| Compound | Symmetry | Case | Theory | Remark | Result |
|---|---|---|---|---|---|
| Ba5SrO6 | C2/m, no. 12 | barium self-interstitial | r2SCAN with HSE06 band edges | further charges may be stable | ε(+1/0) − E_v 3.48 eV; E_c − ε(+1/0) 0.00 eV |
| Rb2TlBiO4 | I-4 | - | r2SCAN meta-GGA | - | energy above hull (E_hull) 99 meV per atom; cohesive energy 3.35 eV atom⁻¹; density 6.23 g/cm^3; E_form (SOC) -1.133 eV atom⁻¹ |
| Li2PdAl | F-43m, no. 216 | - | r2SCAN meta-GGA | - | Pd 4d PDOS at E_F (states/eV/Pd atom) 0.22; Al 3p PDOS at E_F (states/eV/Al atom) 0.83 |
| Mg2Te3O8 | C2/c | (110) surface | r2SCAN+rVV10 | about 0.4 eV less on a face of like energy | surface χ (semilocal DFT) 2.56 eV; surface ionisation energy I at the semilocal level 6.40 eV |